| Compound | Symmetry | Method | Imaginary part of the dielectric constant due to interband transitions at 0.5 eV | Imaginary part of the dielectric constant due to interband transitions at 0.75 eV | Imaginary part of the dielectric constant due to interband transitions at 1 eV | Imaginary part of the dielectric constant due to interband transitions at 1.25 eV | Imaginary part of the dielectric constant due to interband transitions at 1.5 eV | Imaginary part of the dielectric constant due to interband transitions at 2 eV |
|---|---|---|---|---|---|---|---|---|
| intermetallic VW5Mo2 | I4/mmm | DFT-r2SCAN | 25 | 26 | 29 | 34 | 34 | 24 |